Computed values

With r2SCAN+rVV10, we obtain for Nd₃NSe₃ [Pnma] a conventional cell volume (Z = 4) of 708.1 Å³.
With HSE06+D3, we obtain for SnMg₄GeS₆ [P-3m1] a conventional cell volume of 220.3 Å³, a number of formula units Z of 1 and a volume per atom of 18.36 Å³.
Calculations on Mg6BiAs3 [Cm] with DFT (PBEsol) yield a conventional cell volume of 455.2 Å³, a number of atoms in the cell of 20 and a volume per atom of 22.76 Å³.
Calculations on RhCaO₆I [P312] with DFT (PBEsol) yield a conventional cell volume of 115.9 Å³ and a number of atoms in the cell of 9.